Computed values

Formula & Symmetry & Theory & Remark & Result \\
\hline
ZnNi$_2$Tb$_2$ & Immm & PBEsol & - & conventional cell volume 177.0 Å³; number of atoms in the cell 10 \\
ordered GaP$_{0.25}$As$_{0.75}$ & Pc & r2SCAN+rVV10 & - & conventional cell volume 350.1 Å³; number of atoms in the cell 16 \\
ZnSnO3 & C2/m & rigid-ion Morse (force field) & - & conventional cell volume (20 atoms) 253.4 Å³ \\
PtFe$_2$Ge & F$\bar{4}$3m & r²SCAN & - & conventional cell volume 214.6 Å³; number of formula units Z 4 \\
Li$_2$K$_2$SeTe & P4mm & PET-OMAD-S (machine-learned potential) & - & conventional cell volume (6 atoms) 158.3 Å³ \\
In$_2$Na$_2$O$_3$Se & Imm2 & MACE-MPA-0 (machine-learned potential) & - & conventional cell volume 275.3 Å³; number of formula units Z 2; volume per atom 17.20 Å³ \\
LaLu2O4I & Cmcm & PBE & - & conventional cell volume 548.5 Å³; number of formula units Z 4 \\
GaFeAc$_2$O$_6$ & R32 & r²SCAN & - & conventional cell volume (hexagonal axes) 749.4 Å³; number of atoms in the cell 60; volume per atom 12.49 Å³ \\
L12 SnNi$_3$ & - & WC & - & conventional cell volume 50.63 Å³; number of atoms in the cell 4 \\
AlZr$_3$CN & P$\bar{3}$m1 & PBEsol & - & conventional cell volume 181.5 Å³; number of formula units Z 2 \\
GaSb & I$\bar{4}$m2 & PBEsol & - & conventional cell volume 91.29 Å³; number of atoms in the cell 4 \\
Ag$_3$O & P$\bar{3}$1m & HSE12 & - & conventional cell volume (8 atoms) 124.2 Å³ \\
PdCo$_3$C & Pm$\bar{3}$m & PBEsol & - & conventional cell volume 52.20 Å³; number of atoms in the cell 5; volume per atom 10.44 Å³ \\
Al$_2$Te$_3$ & Cc & HSE06 & - & conventional cell volume 648.4 Å³; number of atoms in the cell 20 \\
rhombohedral As & - & SCAN & - & conventional cell volume (hexagonal axes) 131.6 Å³; number of atoms in the cell 6 \\
Mo3N4H & P3m1 & PBEsol & - & conventional cell volume 75.12 Å³; number of formula units Z 1 \\
Sn2GeSi5 & P-42m & TM & - & conventional cell volume (8 atoms) 187.3 Å³ \\
Al2AgCu5 & P4/mmm & MS1 & - & conventional cell volume 101.3 Å³; number of atoms in the cell 8; volume per atom 12.66 Å³ \\
AlBiO$_3$ & R3m & PBEsol & - & conventional cell volume (hexagonal axes) 164.9 Å³; number of formula units Z 3 \\
TiWGe2Si2 & Amm2 & r²SCAN & - & conventional cell volume (Z = 2) 174.2 Å³; volume per atom 14.52 Å³ \\
H$_3$IO$_2$ & Cm & r2SCAN+D4 & - & conventional cell volume 179.5 Å³; number of formula units Z 2 \\
Nb3TiC2Sn2 & P3m1 & r²SCAN & - & conventional cell volume (8 atoms) 125.4 Å³ \\
NaMn(SO4)F & C2/c & r²SCAN & - & conventional cell volume 396.2 Å³; number of atoms in the cell 32 \\
ordered Ta$_{0.5}$Nb$_{0.5}$P & Imm2 & PBEsol & - & conventional cell volume 124.1 Å³; number of atoms in the cell 8 \\
Bi$_2$SnAu$_4$Sb & I4/mmm & r2SCAN+rVV10 & - & conventional cell volume 383.0 Å³; number of atoms in the cell 16; volume per atom 23.94 Å³ \\
orthorhombic FeGaO3 & Pna21 & HSE06 & - & conventional cell volume 416.4 Å³; number of atoms in the cell 40 \\
gahnite (Al$_2$ZnO$_4$) & - & r2SCAN+D3(BJ) & - & conventional cell volume 522.6 Å³; number of atoms in the cell 56 \\
Ta$_2$LaKO$_6$ & Fm$\bar{3}$m & optB88-vdW & - & conventional cell volume 526.6 Å³; number of formula units Z 4 \\
AgCa & Cmcm & PBEsol & - & conventional cell volume (8 atoms) 207.2 Å³ \\
LiGe$_2$ & R$\bar{3}$m & PBEsol & - & conventional cell volume (hexagonal axes, 9 atoms) 170.6 Å³ \\
TiSiN2O & Cc & MACE-MPA-0+D3(BJ) (machine-learned potential) & doubtful: it relaxed to a cell whose proportions differ from the given one's by over 8% & conventional cell volume (Z = 4) 267.6 Å³ \\
Mo$_6$Ta & Fmmm & EAM (force field) & - & conventional cell volume 445.3 Å³; number of formula units Z 4; volume per atom 15.90 Å³ \\